{"formula": "rocksalt europium(II) sulfide", "sg": "Fm-3m, cubic", "xc": "DFT-PBE", "volume of the conventional unit cell (Z = 4) [Å³]": 200.2}
{"formula": "MoZnB₄", "sg": "Immm, orthorhombic", "xc": "DFT-PBEsol", "unit cell volume (12 atoms) [Å³]": 104.5}
{"formula": "LaInBiN", "sg": "P6₃mc, hexagonal", "xc": "DFT-HSE06", "unit cell volume (Z = 2) [Å³]": 208.6}
{"formula": "Mg₆SiSnGe", "sg": "Imm2, orthorhombic", "xc": "vdW-DF-cx", "cell volume V (Z = 2) [Å³]": 413.8}
{"formula": "Y₂ZnHg", "sg": "Fm-3m, cubic", "xc": "DFT (LDA)", "cell volume V [Å³]": 360.5, "number of formula units Z": 4, "volume per atom [Å³]": 22.53}
{"formula": "GaAl₄AsP₄", "sg": "I-4, tetragonal", "xc": "SevenNet-l3i5+D3(BJ) (machine-learned potential)", "unit cell volume (20 atoms) [Å³]": 413.1}
{"formula": "Sn₂In₂Te₅", "sg": "P-3m1, trigonal", "xc": "rev-vdW-DF2", "remark": "doubtful: two programs disagree under rev-vdW-DF2", "unit cell volume (9 atoms) [Å³]": 285.7}
{"formula": "L12 AuNi₃", "xc": "PET-OMat-S (machine-learned potential)", "unit cell volume (4 atoms) [Å³]": 50.22, "volume per atom [Å³]": 12.55}
{"formula": "NaLiSrSe₂", "sg": "P3m1, trigonal", "xc": "r²SCAN+rVV10", "cell volume V (5 atoms) [Å³]": 127.0}
{"formula": "CaRh3Ga2", "sg": "P6/mmm", "xc": "DFT-HSE06", "volume of the unit cell [Å³]": 102.7, "number of atoms in the cell": 6, "volume per atom [Å³]": 17.12}
{"formula": "FeNb₂VSe₁₀", "sg": "Pm, monoclinic", "xc": "r²SCAN+rVV10", "volume of the conventional unit cell (14 atoms) [Å³]": 303.5, "volume per atom [Å³]": 21.68}
{"formula": "La₂Ir₃Ga", "sg": "R-3m, rhombohedral", "xc": "DFT-r2SCAN", "unit cell volume (hexagonal axes, Z = 3) [Å³]": 344.7}
{"formula": "magnesite (magnesium carbonate)", "xc": "DFT-PBEsol", "cell volume V (hexagonal axes, Z = 6) [Å³]": 278.5}
{"formula": "CrTi₆C₄Si", "sg": "P-6m2, hexagonal", "xc": "PET-OMat-S (machine-learned potential)", "cell volume V [Å³]": 145.1, "number of formula units Z": 1}
{"formula": "β-cristobalite SiO2", "sg": "I-42d", "xc": "DFT-PBEsol", "unit cell volume (Z = 4) [Å³]": 184.0}
{"formula": "K₃LiIrO₄", "sg": "C2/c, monoclinic", "xc": "DFT-r2SCAN", "unit cell volume (Z = 4) [Å³]": 586.8}
{"formula": "CdAsO2Cl", "sg": "P21/m", "xc": "OFR2", "unit cell volume (Z = 2) [Å³]": 167.3}
{"formula": "Zr₃S₂Se₄", "sg": "P-3m1, trigonal", "xc": "DFT (LDA)", "conventional cell volume (Z = 1) [Å³]": 206.3}
{"formula": "Ti₂TaAl₃", "sg": "P2/m, monoclinic", "xc": "AM05", "unit cell volume [Å³]": 95.39, "number of formula units Z": 1}
{"formula": "MgZnTiO4", "sg": "Cm", "xc": "DFT-PBEsol", "unit-cell volume [Å³]": 163.1, "number of formula units Z": 2}
{"formula": "TaIrSn", "sg": "F-43m, cubic", "xc": "DFT-HSE06", "volume of the conventional unit cell [Å³]": 235.7, "number of atoms in the cell": 12}
{"formula": "B2 PdCu", "xc": "DFT-r2SCAN", "conventional cell volume [Å³]": 26.47, "number of formula units Z": 1}
{"formula": "Rb₂ZnSnSe₄", "sg": "Fddd, orthorhombic", "xc": "DFT-r2SCAN", "unit-cell volume [Å³]": 2154, "number of atoms in the cell": 64}
{"formula": "CuHg₂InTe₄", "sg": "Cm, monoclinic", "xc": "DFT-PBEsol", "volume of the conventional unit cell (Z = 2) [Å³]": 510.1, "volume per atom [Å³]": 31.88}